- Au2CuSn [R3m], -1.5% biaxial strain in the (10-10) plane: SevenNet-0 (machine-learned potential) (remark: without LO-TO splitting) ω_max(Γ) 172 cm^-1
- Mn4RhS8 [C2/m, no. 12], 300 K: r²SCAN third- to second-order force ratio F3/F2 in percent at classical thermal displacements 18, % of heat-carrying phonon scattering from 4ph processes 4, percentage contribution of tunneling to thermal conductivity 4
- CdZnSiTe4 [I-4, no. 82]: TASK TASK-calculated energy separation between the lowest direct gap and the fundamental gap 0.07 eV
- Ni6Pt [C2/m, no. 12]: r²SCAN d ln μ/d ln V of the magnetic moment μ 0.76, bulk modulus 214 GPa
- La2RhZn4Ga3 [P-4m2]: r²SCAN main component Vzz of the EFG tensor at La -2.79 ×10²¹ V/m², EFG asymmetry parameter η at the La site 0.96, La NQCC (absolute value) 13.9 MHz, highest La NQR frequency 2.69 MHz, main component Vzz of the EFG tensor at Rh 6.52 ×10²¹ V/m², EFG asymmetry parameter η at the Rh site 0.00
- Ta3Nb2V2N7 [P3m1, no. 156], W at the Ta position (W_{Ta}) (site 2 of 3), W doping level: 8.33%: r²SCAN theoretical E_gap (HOMO-LUMO) 0.000 eV
- Li5CuS3 [C2/c]: r²SCAN main component Vzz of the EFG tensor at Cu -1.61 ×10²¹ V/m², EFG asymmetry parameter η at the Cu site 0.94, Cu NQCC (absolute value) 8.54 MHz, highest Cu NQR frequency 4.86 MHz
- amorphous Sb29Te71: r2SCAN with HSE06's shift (remark: a learned potential made the glass) RI at 1550 nm 5.004
- MoNi2Ru [I-4m2]: r²SCAN bulk elastic modulus 273 GPa
- Rb2(OH)Br [P21/m], S on Br's site, in the growth that favours it most: r2SCAN+rVV10 with HSE06 band edges formation energy ΔEf with the Fermi level at the center of the bandgap 1.51 eV
- Ba3Ni2SeO9 [P3m1, no. 156]: r2SCAN+U theoretical minimum direct band gap 1.36 eV
- C4HN5 [P2_1/c, no. 14]: r2SCAN+rVV10 electron effective mass 2.70 mₑ